First-principles data

CuInTe2 (I-42d)
functional: r2SCAN+rVV10
mean Cu Bader volume: 17.1 Å³
mean In Bader volume: 24.6 Å³
mean Te Bader volume: 38.8 Å³

BaLaN (P4/nmm)
functional: r²SCAN
remark: doubtful: differences from other cells or methods may come from unequal k-meshes, smearings or other settings
lowest ω_opt(Γ) (< 0 if imaginary): 39.64 1/cm

Sr2FeO2F2 (#139), [110] axis strained uniaxially by -2.4%
functional: PET-OMat-S (machine-learned potential)
lowest ω_opt(Γ) (< 0 if imaginary): 109.8 1/cm

Ga8P4As3Sb (#156), [11-20] axis strained uniaxially by -1%
functional: PET-OMAD-S (machine-learned potential)
volume: 21.9 Å³ per atom

NaGd(SO4)2·H2O (#154)
functional: r²SCAN
energy separation to the next conduction band of the same spin: 0.00 eV
absolute energy difference between the majority- and minority-spin conduction band edges: 1.90 eV
mh: 11 m_0
hole density-of-states effective mass: 13 m_0
NV (300 K): 1.2e+21 per cm³
VB1–VB2 splitting in the spin channel of the VBM: 0.00 eV

ScAg4Sn (#216)
functional: GGA-PBEsol
heat of formation: -0.13 eV/atom

La2OS2 (#14), for T = 600 K
functional: r²SCAN
phononic part of the thermal conductivity for heat flow along the crystallographic a axis: 1.6 W/mK
b-axis lattice thermal conductivity: 1.9 W/mK
lattice part of the thermal conductivity along c: 1.8 W/mK

MgHg2S3 (#44)
functional: r2SCAN with spin–orbit coupling
remark: The undoped crystal's own electrons and holes change the coefficient by 10 μV/K or more up to 10¹⁸ per cm³ at 900 K, and the second set's often at heavier doping and lower temperature too. Those values hang on the gap, and on giving electrons and holes the same relaxation time. r2SCAN usually makes a gap too narrow. HSE06 gives these bands a gap of 1.53 eV
a-axis electrical conductivity per relaxation time σ/τ of the undoped material at 600 K: 0.00055 ×10¹⁸ per Ω m s
a-axis electrical conductivity per relaxation time σ/τ of the undoped material at 900 K: 0.023 ×10¹⁸ per Ω m s
intrinsic σ/τ along b at 600 K: 0.00038 ×10¹⁸ per Ω m s
intrinsic σ/τ along b at 900 K: 0.016 ×10¹⁸ per Ω m s
intrinsic electrical conductivity in the c direction divided by the relaxation time at 600 K: 0.00040 ×10¹⁸ per Ω m s
intrinsic electrical conductivity in the c direction divided by the relaxation time at 900 K: 0.017 ×10¹⁸ per Ω m s

Ca2RhZn6 (#164)
functional: r²SCAN
heat of formation: -0.34 eV/atom

amorphous La18.18Hf18.18O63.64 (at.%), Ti substitutional on Hf
functional: HSE06
remark: this method failed its lab check; a learned potential made the glass; the carrier often lies away from the defect
standard deviation of the (-1/-2) charge transition level above the VBM across sites: 0.25 eV

Rb3KS2 (#115)
functional: PET-MAD-S 1.6 (machine-learned potential)
lowest ω_opt(Γ) (< 0 if imaginary): 56.55 1/cm

Sc8Ge3BiTe4 (#166)
functional: r²SCAN
scandium 3d occupation number per atom: 1.8
Sc 3d-band center vs. EF (occupied states): -2.42 eV
germanium 4s occupation number per atom: 1.5
Ge 4s-band center vs. EF (occupied states): -8.45 eV
germanium 4p occupation number per atom: 3.5
Ge 4p-band center vs. EF (occupied states): -1.99 eV